Computed values

MACE-MPA-0 (machine-learned potential) gives Ti3Zn2O8 [R-3m, No. 166] a cell volume (hexagonal axes, 39 atoms) of 454.3 Å³ and a volume per atom of 11.65 Å³.